DFT results

PET-MAD-S 1.6+D3(BJ) (machine-learned potential) gives a sheet of In2Ga2Se3Te in Pm (1 layer) an energy of cleavage of 0.3 J m⁻².

PBE+D3(BJ) gives a sheet of FeS in P4/nmm (3 layers) (remark: doubtful) an energy of cleavage of 0.5 J m⁻².

PBE+D3(BJ) gives a sheet of Mo4ReS10 in Cm (1 layer) an energy of cleavage of 0.6 J m⁻².

rev-vdW-DF2 gives a two-dimensional crystal of monoclinic ordered W0.25Mo0.75O3 in Cm, No. 8 (number of layers: 1) an energy of cleavage of 0.3 J m⁻².

vdW-DF-cx gives a two-dimensional crystal of hexagonal boron nitride in P-6m2, No. 187 (2 ML) an energy of cleavage of 0.4 J m⁻².

DFT-LDA gives a two-dimensional crystal of monoclinic HfTaSe4 (hafnium tantalum selenide) in P2/m, No. 10 (2 ML) an energy of cleavage of 0.4 J m⁻².

rVV10 gives a two-dimensional crystal of rhombohedral BiGeSbTe4 in R3m, No. 160 (2 ML) an energy of cleavage of 0.5 J m⁻².

r2SCAN+D4 gives a two-dimensional crystal of trigonal ordered InSe0.5S0.5 in P-3m1, No. 164 (number of layers: 1) an energy of cleavage of 0.2 J m⁻².